Calculated properties

## LiNbO3-type ZnGeO3 (R3c)
MS-PBEl results
volume of the unit cell (hexagonal axes): 292.8 Å³
number of atoms in the cell: 30

## FrBiCl6 (R-3)
DFT-r2SCAN results
volume of the unit cell (hexagonal axes, 24 atoms): 780.7 Å³

## CaZn4O5 (I4/mmm)
DFT-PBEsol results
volume of the unit cell (20 atoms): 210.5 Å³

## Ba8Fe7GaSi4O28 (P2)
r2SCAN+U results
volume of the unit cell (Z = 1): 760.3 Å³

## spinel cobalt(II,III) sulfide
optB88-vdW results
volume of the unit cell (56 atoms): 814.8 Å³
volume per atom: 14.55 Å³

## pyrite-type palladium diarsenide
DFT-PBE results
volume of the unit cell (Z = 4): 224.1 Å³
volume per atom: 18.67 Å³

## Ba2YInTe5 (Cmc21)
B3LYP results
volume of the unit cell (Z = 4): 1422 Å³

## digallium monoxide (P-3m1)
DFT-r2SCAN results
volume of the unit cell (3 atoms): 47.25 Å³